Calculations on PdZnF₄ (C2/c, No. 15) with r2SCAN shifted to the HSE06 gap yield a principal refractive index at 589 nm (axis inclined 18° to c) of 1.68, a refractive index at 589 nm for light polarized along b of 1.68 and a refractive index at 589 nm in a direction 61° from the a axis of 1.72.